Calculated properties

wurtzite LiCl by r2SCAN → first-neighbor distance r(Li–Cl) 2.37 Å
Ca2Ni6P5 [#139] by r2SCAN → resistivity–mean free path product along the worst axis 19.0 ×10⁻¹⁶ Ω m²
Ca2Co2AlC [#71] by r2SCAN → DOS at EF 0.49 per eV per atom
TiCu2Sn [#139], keeping the TiPd2Sn lattice by AM05 → theoretical bandgap energy 0.00 eV
Sr3Sb2 [#164] by r2SCAN+rVV10 → cell volume per atom 38.1 Å3/atom
PbTcF6 [C2/m] by r2SCAN → avg. Bader charge (Pb) 1.71 e, avg. Bader charge (Tc) 2.44 e, avg. Bader charge (F) -0.69 e
Mg15ZnC8 [#216] by r2SCANh → heat of formation 0.18 eV per atom
Ni2PdGa [#123] by r2SCAN → abs(CQ) for Pd 112 MHz, maximum palladium nuclear quadrupole resonance (NQR) frequency 33.6 MHz, EFG tensor eigenvalue Vzz for Ga 0.63 ×10²¹ V/m², quadrupole asymmetry parameter for gallium 0.00, abs(CQ) for Ga 2.61 MHz, maximum gallium nuclear quadrupole resonance (NQR) frequency 1.31 MHz